At the rigid-ion Morse (force field) level, zirconium orthogermanate (space group P2_1) (remark: doubtful: it relaxed to a cell whose proportions differ from the given one's by over 8%) shows a unit cell volume of 131.7 Å³ and a number of formula units Z of 2.

According to r²SCAN+rVV10, Be2SiC2 (space group Ibca) has a volume of the unit cell (80 atoms) of 666.4 Å³.

At the MACE-MPA-0 (machine-learned potential) level, Pd6CoAl2 (space group Fmmm) (remark: not the ground state) shows a unit cell volume of 525.4 Å³, a number of formula units Z of 4 and a volume per atom of 14.60 Å³.

According to MACE-MPA-0 (machine-learned potential), δ-molybdenum mononitride (space group P6_3mc) has a unit cell volume of 159.2 Å³, a number of atoms in the cell of 16 and a volume per atom of 9.947 Å³.